DFT results

| Formula | Symmetry | System | Theory | Remark | Result |
|---|---|---|---|---|---|
| Ba2Ag3In4Ge | P-4m2, No. 115 | - | r2SCAN | - | unscreened Drude plasma frequency ħω_p 4.09 eV; smallest eigenvalue of the unscreened plasma frequency tensor 2.59 eV; lowest plasmon energy 10.26 eV; plasmonic figure of merit −ε′/ε″ at 633 nm 0.62; solar energy absorption of an opaque layer 37 %; luminous transmittance T_lum for a 10 nm thin film 35 % |
| β-Be | - | - | r2SCAN | - | stiffness matrix element C11 162 GPa; stiffness matrix element C12 119 GPa; stiffness matrix element C44 200 GPa |
| a-Si18.5La13.1Al4.7O63.7 | - | - | r²SCAN+rVV10 | a learned potential made the glass | average Born dynamical charge of aluminum 2.76 e; average Born dynamical charge of lanthanum 3.96 e; average Born dynamical charge of oxygen -1.94 e; average Born dynamical charge of silicon 3.19 e |
| Ca8Y | I4/mmm, No. 139 | - | r2SCAN | - | bulk elastic modulus 20 GPa |
| (1 1 -1) BaPb2Si3O9 surface | C2/c, No. 15 | - | r2SCAN | - | surface formation energy 0.45 J/m² |
| Pn-3m SiC2N4(111) (distorted by relaxation)/P63/mmc Co(10-10) stack | - | - | r²SCAN+rVV10 | this method missed its lab check | ion-clamped dielectric constant of the film perpendicular to its plane 2.40 |
| GeSc2Te4 | R-3m, No. 166 | - | r2SCAN | doubtful: it includes the strain energy of another functional's geometry | ΔHf -0.37 eV atom⁻¹ |
| Cs2MoOF5 | I4mm, No. 107 | -3.6% biaxial strain in the (001) plane | r2SCAN | - | magnetic moment per atom 0.11 Bohr magnetons per atom |